| compound | space group | system | method | volume [A^3/atom] |
|---|---|---|---|---|
| NbZr2SiC4 | P3m1, #156 | - | HSE | 14 |
| MgGa2SiN4 | Pmn2_1, #31 | - | HSE | 11 |
| Zn2Al2O5 | P6_3/mmc, #194 | - | r²SCAN | 11 |
| Ta4FeC2 | Cmcm | - | r²SCAN | 13 |
| Na2ZnSnSe4 | I-42m, #121 | - | WC | 23 |
| Y3C2 | C2/m | - | PET-MAD-S 1.6 (machine-learned potential) | 21 |
| MnGaAl3 | Imma, #74 | - | r²SCAN | 16 |
| KRb3Cl4F4 | Amm2, #38 | - | HSE | 25 |
| CrO(SeO4) | P-1 | - | r²SCAN | 12 |
| CoPdNi2Si4 | Pm, #6 | +1.5% biaxial strain in the (001) plane | r²SCAN | 13 |
| Ga7B3 | R-3m, #166 | - | r²SCAN | 17 |
| Cd2Cu4S5Se | P3m1, #156 | - | r²SCAN | 20 |